- CdZn7Se8 (F-43m): r²SCAN vibrational Helmholtz free energy at 50 K 27 meV per atom, vibrational Helmholtz free energy at 100 K 22 meV per atom, vibrational Helmholtz free energy at 200 K 0.0 meV per atom, vibrational Helmholtz free energy at 298 K -33 meV per atom, vibrational Helmholtz free energy at 600 K -179 meV per atom, vibrational Helmholtz free energy at 1000 K -431 meV per atom
- Ca2 O12 Si4 Zr1 (P2<sub>1</sub>/m), holes: r2SCAN with spin–orbit coupling peak relaxation-time-normalized power factor at 300 K 7.7 ×10¹⁰ W/(m K² s), peak relaxation-time-normalized power factor at 600 K 10 ×10¹⁰ W/(m K² s), peak relaxation-time-normalized power factor at 900 K 12 ×10¹⁰ W/(m K² s)